DFT results

According to GGA-PBEsol, Na2YBiTe4 in P2/m (-2% biaxial strain in the (100) plane) has an energy relative to the unstrained cell of 4.034 meV/atom and a mean in-plane stress, positive in tension of -1.056 GPa. According to r²SCAN, PdAu₆Al₂ in C2/m has a mean Bader charge (Pd) of -0.52 e, a mean Bader charge (Au) of -0.53 e and a mean Bader charge (Al) of 1.84 e. According to r²SCAN, Y2CoIr2Au in C2/m has a density of 12.60 g/cm³, a mean distance to the nearest neighbour of 2.737 Å, a lattice constant a of 8.769 Å, a lattice constant b of 5.513 Å, a lattice constant c of 5.264 Å and a β of the conventional cell of 122.0 °. According to r2SCAN+rVV10 shifted to the HSE06 gap, C₁₄H₁₀AgN₅O₃S₂ in P2/c has a refractive index at 589 nm (at 14° from a) of 1.68, a refractive index at 589 nm (along b) of 2.18 and a refractive index at 589 nm (at 19° from c) of 2.32. According to PET-OMat-S (machine-learned potential), NbV₄Pd₅ in P4/mmm has a bulk modulus of 185 GPa. At the r2SCAN+rVV10 level, KAgSe in P4/nmm shows a field gradient Vzz (Se) of 6.29 ×10²¹ V/m² and a field gradient's asymmetry (Se) of 0.00. At the r²SCAN level, CaTcO₄Br in C2/m shows a quadrupole coupling size (Tc) of 1.77 MHz, a highest NQR line (Tc) of 0.279 MHz, a field gradient Vzz (Br) of -4.69 ×10²¹ V/m², a field gradient's asymmetry (Br) of 0.47, a quadrupole coupling size (Br) of 35.0 MHz and a highest NQR line (Br) of 18.1 MHz. At the r²SCAN level, CuIrS2 in C2/m shows an elastic constant (C11) of 182 GPa, an elastic constant (C12) of 98.3 GPa, an elastic constant (C13) of 98.4 GPa, an elastic constant (C22) of 202 GPa, an elastic constant (C23) of 96.7 GPa and an elastic constant (C33) of 205 GPa. At the rVV10 level, NiO₂F₂ in P1̄ (uniaxial strain ε = -1.2% along [010]) shows a lowest optical phonon at the zone centre (negative if imaginary) of 147.8 cm⁻¹. At the linear response in r2SCAN level, V₃W₆Mo₂ in C2/m shows an electron-phonon coupling λ of 0.19. According to r2SCAN with HSE06 band edges, an As-on-Ho antisite (As_Ho) in xenotime-type HoAsO₄ (Δμ at the growth limit of lowest defect ΔH_f) (remark: further charges may be stable) has a formation energy with Fermi level at valence band top (charge 0) of 1.39 eV. At the r2SCAN+rVV10 level, GeSbSe in Pnna shows a nearest neighbours (Ge–Se) of 2.37 Å and a nearest neighbours (Ge–Sb) of 2.65 Å. According to r²SCAN, SrIr₄SnP₂ in P4/mmm has a mean Bader basin volume (Sr) of 17.7 Å³, a mean Bader basin volume (Ir) of 20.3 Å³, a mean Bader basin volume (Sn) of 15.4 Å³ and a mean Bader basin volume (P) of 16.8 Å³. At the HSE06 level, Na₂Li₂PdO₄ in C2/m shows a computed least direct gap of 2.76 eV and a computed band gap with spin-orbit coupling of 2.61 eV. At the DD-RSH-CAM level, a La-on-W antisite (La_W) in β-La₂WO₆ in P2₁2₁2₁ (on the 4a site, fractional coordinates 0.04, 0.38, 0.13) shows a transition level above valence band (+3/+2) of 2.07 eV, a transition level below conduction band (+3/+2) of 3.73 eV, a transition level above valence band (+2/+1) of 2.22 eV, a transition level below conduction band (+2/+1) of 3.57 eV, a transition level above valence band (+1/-1) of 2.43 eV and a transition level below conduction band (+1/-1) of 3.37 eV. At the PET-OMAD-S (machine-learned potential) level, ZrTiO4 in P21 (+2.25% shear strain between [010] and [001]) shows an energy relative to the unstrained cell of 1.278 meV/atom and a shear stress of 1.824 GPa. According to r²SCAN, La₁₂Fe₆Ga in Im3̄ has an electrons per atom (filled shells, Ga 4s) of 1.3, a band centre from the Fermi level (filled shells, Ga 4s) of -5.76 eV, an electrons per atom (filled shells, Ga 4p) of 2.3 and a band centre from the Fermi level (filled shells, Ga 4p) of -1.16 eV. According to HSE06, a Se-on-P antisite (Se_P) in Ga₅P₃Se₃ in Pmm2 (Wyckoff position 2g (0, 0.17, 0.25)) has a transition level above valence band (+1/0) of 1.57 eV and a transition level below conduction band (+1/0) of 0.03 eV. At the r²SCAN level, Ca₂Ru₃O₈ in C2/m shows a mean on site force constant (Ca) of 126 N/m, a mean on site force constant (Ru) of 457 N/m and a mean on site force constant (O) of 201 N/m. According to SevenNet-l3i5 (machine-learned potential), Y₃Zn₂Ga in C2/m has a volume of 23.0 Å³ per atom. At the the study of a defect (r2SCAN+rVV10, along one configuration coordinate) level, Cu at the Hg position (Cu_Hg) in cinnabar-type HgSe shows a width of the defect's emission band at half its height, at 300 K of 0.24 eV and a defect's Huang-Rhys factor of 19.4. At the PET-OMat-S (machine-learned potential) level, VRuPt2 in P4/mmm shows a volume of 14.4 Å³ per atom. According to r2SCAN+rVV10, YInSe₂ in R3m has an electron mass (in the ab plane) of 0.53 m_e and an electron mass (along c) of 0.42 m_e. At the HSE06 level, LaAg6Al2 in P4/mmm shows a density of states within about 0.4 eV of the Fermi level of 0.369 states/eV per atom.